First-principles data

Zn₃Te₂S (Cmc2₁, orthorhombic) / r2SCANh / magnetic moment 0.00 μB/formula unit
CuNi₂F₆ (C2/m, monoclinic) / DFT-PBE / magnetic moment 3.00 μB/formula unit
Li₂In₂AlGe₂As (Imm2, orthorhombic) / r2SCANh / magnetic moment 0.00 μB/formula unit
TiNb4SiB2 (I4/mcm) / DFT-r2SCAN / magnetic moment 0.00 μB/formula unit
Ti₃Cu₄ (I4/mmm, tetragonal) / DFT-r2SCAN / magnetic moment 0.49 μB/formula unit
Ta2SiTe2Se2 (P21/c) / r2SCAN+rVV10 / magnetic moment 0.00 μB/formula unit
YCo₂Pb₂ (I4/mmm, tetragonal) / DFT-PBE (remark: another spin order may be lower) / magnetic moment 1.47 μB/formula unit
LaBi₅O₉ (Cm, monoclinic) / r2SCAN+rVV10 / magnetic moment 0.00 μB/formula unit
MnSe (R3̄m, rhombohedral) / WC+U / magnetic moment 0.00 μB/formula unit
Li₂MnOTe (P4/mmm, tetragonal) / DFT-PBE / magnetic moment 0.00 μB/formula unit
Ca₂Co₃As₄ (P4mm, tetragonal) / DFT-PBEsol (remark: another spin order may be lower) / magnetic moment 0.71 μB/formula unit
NaPd3H2 (P4/mmm) / DFT-r2SCAN / magnetic moment 0.00 μB/formula unit
Sr3Cu2O6 (I4/mmm) / DFT-r2SCAN / magnetic moment 0.00 μB/formula unit
K₂WCuF₆ (Fm3̄m, cubic) / DFT-PBE / magnetic moment 0.00 μB/formula unit
TlDySe₂ (R3̄m, rhombohedral) / r2SCAN+rVV10 (remark: 4f moments left out) / magnetic moment 0.00 μB/formula unit
ScCoSn (P6̄2m, hexagonal) / DFT-r2SCAN / magnetic moment 0.00 μB/formula unit